| compound | space group | case | theory | remark | result |
|---|---|---|---|---|---|
| K2ZrO3 | Pnma, orthorhombic | p-type carriers | HSE06 with spin–orbit coupling | - | Seebeck coefficient at 600 K and a carrier concentration of 1e+18 cm⁻³ 750 μV/K; Seebeck coefficient at 600 K and a carrier concentration of 1e+19 cm⁻³ 552 μV/K; Seebeck coefficient at 600 K and a carrier concentration of 1e+20 cm⁻³ 354 μV/K; Seebeck coefficient at 600 K and a carrier concentration of 1e+21 cm⁻³ 165 μV/K |
| Fe2TaSi | Cmcm, orthorhombic | - | r²SCAN | - | average Fe Bader charge -0.29 e; average Ta Bader charge 1.14 e; average Si Bader charge -0.56 e |
| Heusler Ru2TiSn | Fm-3m, cubic | substitutional Ge on the Sn site (Ge_Sn), in the growth environment that most promotes this defect | r2SCAN with HSE06 band edges | - | defect formation energy with EF halfway between the VBM and CBM 0.18 eV |
| ZnSeO3 | C2/m | - | r2SCAN+rVV10 | - | hole mass 21° off [101] 1.6 m₀; hole mass 3° off [10−1] 2.1 m₀; hole effective mass along b 2.7 m₀ |
| Sc3Al | Immm, orthorhombic | - | r²SCAN | - | absorptive part of the interband relative permittivity at 0.5 eV 45; absorptive part of the interband relative permittivity at 0.75 eV 35; absorptive part of the interband relative permittivity at 1 eV 30; absorptive part of the interband relative permittivity at 1.25 eV 22; absorptive part of the interband relative permittivity at 1.5 eV 20; absorptive part of the interband relative permittivity at 2 eV 21 |
| K3La(AsO4)2 | P21, monoclinic | - | r²SCAN | - | arsenic 4s occupation number per atom 0.5; centre of gravity of the occupied As 4s states with respect to the top of the valence band -7.45 eV; arsenic 4p occupation number per atom 1.2; centre of gravity of the occupied As 4p states with respect to the top of the valence band -4.04 eV; oxygen 2p occupation number per atom 5.0; centre of gravity of the occupied O 2p states with respect to the top of the valence band -1.73 eV |
| Ca3Cu4Sb4 | P-3m1, trigonal | - | r²SCAN | - | Drude plasma frequency 3.13 eV; root-mean-square Fermi velocity 5.41 ×10⁵ m/s; product of resistivity and mean free path 28.7 ×10⁻¹⁶ Ω m²; lowest plasma frequency ωp 1.01 eV; maximum plasma energy ħω_p 3.77 eV; ρ0λ along the best axis 20.0 ×10⁻¹⁶ Ω m² |
| orthorhombic Cu2GeSe3 | Imm2 | - | r²SCAN | - | lowest zone-center optical phonon frequency (negative if imaginary) 53.02 cm-1 |
| Ta2NbMoB4 | Amm2, orthorhombic | - | r²SCAN | metallic, and in good metals electrons carry most of the heat | electronic thermal conductivity from the Wiedemann–Franz law at 300 K 51 W/m·K; Pugh's ductility index (B/G) 1.37; speed of sound (longitudinal) 7.26 km s⁻¹; transverse elastic wave velocity vt 4.42 km s⁻¹; average speed of sound 4.88 km s⁻¹; Debye temperature (ΘD) 653 K; minimum phonon thermal conductivity 1.8 W/m·K |
| CrNi2Ir2 | Immm, orthorhombic | - | r²SCAN | - | main component Vzz of the EFG tensor at Cr -2.55 ×10²¹ V/m²; size of the Cr NMR quadrupolar coupling CQ 9.23 MHz; highest Cr NQR frequency 4.70 MHz; main component Vzz of the EFG tensor at Ni 2.37 ×10²¹ V/m²; (Vxx − Vyy)/Vzz at the Ni site 0.23 |
| Cs3Y2(NH2)9 | R-3c | - | r²SCAN | - | electron effective mass in the ab plane 0.47 m₀; electron effective mass along [001] 0.41 m₀ |
| (20-3) BiSe2 surface | C2/m, monoclinic | top layer Se, then Se and Se | r2SCAN+rVV10 | - | mean tensile surface stress (τ11 + τ22)/2 0.7 N/m |
| Ba3Pd4Ga4 | I-43m, cubic | - | r²SCAN | - | K0 67 GPa |
| ReCO4N3H6 | P-1 | - | r2SCAN+rVV10 shifted to the HSE06 gap | - | index of refraction at 50° to the b-axis for a wavelength of 589 nm 1.75; refractive index for 589 nm light polarised at an angle of 40° to the a-axis 1.87; refractive index (589 nm, 3° from c) 1.87 |
| Ag4Hg3Sn2Se9 | P1 | - | r2SCAN+rVV10 | - | ΔHf -0.25 eV atom⁻¹ |
| TiW3 | Fm-3m, cubic | - | r²SCAN | - | superconducting gap Δ 0.025 meV; London magnetic penetration depth 31 nm; coherence length 4000 nm; renormalized Sommerfeld coefficient γ0(1 + λep) 10 mJ/(K² mol of formula units); N(EF) for both spins 0.78 per eV per atom; unscreened plasma energy ħω_pl 7.4 eV |
| Ta5Al3 | C2/m, monoclinic | - | r²SCAN | - | absorptive part of the interband relative permittivity at 0.5 eV 80; absorptive part of the interband relative permittivity at 0.75 eV 45; absorptive part of the interband relative permittivity at 1 eV 32; absorptive part of the interband relative permittivity at 1.25 eV 28; absorptive part of the interband relative permittivity at 1.5 eV 27; absorptive part of the interband relative permittivity at 2 eV 22 |
| Mo2IrO6 | P-3m1, trigonal | - | PBEsol+U | not the ground state | net magnetic moment μ 0.44 μ_B/atom |
| ordered Hg0.5Cd0.5O | R-3m, rhombohedral | - | r2SCAN with spin–orbit coupling | The undoped crystal's own electrons and holes change the coefficient by 10 μV/K or more up to 10¹⁹ per cm³ at 900 K, and the second set's often at heavier doping and lower temperature too. Those values hang on the gap, and on giving electrons and holes the same relaxation time. r2SCAN usually makes a gap too narrow. HSE06 gives these bands a gap of 1.96 eV | intrinsic carrier concentration at 600 K 1.2e+16 cm^-3; intrinsic carrier concentration at 900 K 4.9e+17 cm^-3 |
| TiSi2(001) (Fddd)/Zr5Al3C(0001) | - | - | r2SCAN+rVV10 | - | minimum interfacial distance 1.83 angstrom |
| ordered Hf0.5Zr0.5C | P4/mmm, tetragonal | - | r²SCAN | - | absorptive part of the interband relative permittivity at 0.5 eV 29; absorptive part of the interband relative permittivity at 0.75 eV 31; absorptive part of the interband relative permittivity at 1 eV 25; absorptive part of the interband relative permittivity at 1.25 eV 20; absorptive part of the interband relative permittivity at 1.5 eV 17; absorptive part of the interband relative permittivity at 2 eV 15 |
| Ca5Ga6O14 | Cmc21, orthorhombic | substitutional Cl on the O site (Cl_O), Wyckoff position 8b at (0.16, 0.15, 0.91), most favourable chemical potential limit for the defect | r2SCAN with HSE06 band edges | - | defect formation energy with EF halfway between the VBM and CBM 0.20 eV |
| RbTlNiBr4 | P21/m, monoclinic | - | r2SCAN+U+rVV10 | - | ΔE to next VB (same spin) 0.00 eV |
| K3B6O10Cl | R3m | - | r²SCAN | - | chlorine 3p occupation number per atom 5.8; centre of gravity of the occupied Cl 3p states with respect to the top of the valence band -0.15 eV |